V2MoGe2Si4 (C2), at 6 GPa; DFT (PBEsol) (remark: doubtful: two programs disagree under PBEsol); extinction coefficient at 589 nm: 2.425
TaP (tantalum phosphide) (I4₁md), -3% isotropic strain within the (100) plane; DFT (PBEsol) (remark: doubtful: two programs disagree under PBEsol); extinction coefficient at 589 nm: 2.784
Mn3AuN (P-4m2); DFT (r2SCAN) (remark: doubtful: two programs disagree under PBEsol); extinction coefficient at 589 nm: 2.549
Ta4NbGa3 (I4/mmm); DFT-LDA (remark: doubtful); extinction coefficient at 589 nm: 3.172